DFT results

CrFePt2Cd2 (space group R3m)
functional: DFT-PBE
remark: not the ground state
cell volume (hexagonal axes): 360.1 Å³
number of formula units Z: 3
volume per atom: 20.01 Å³